Calculated properties

Formula & Symmetry & Theory & Remark & DFT-r2SCAN reaction barrier for H$_2$ dissociation starting from the free molecule and clean surface [eV] \\
\hline
ZrCoGa (11$\bar{2}$1) & P$\bar{6}$2m, no. 189 & r²SCAN & on the ZrCo side of (11−21), with the saddle 0.25 eV below the gas & 0 \\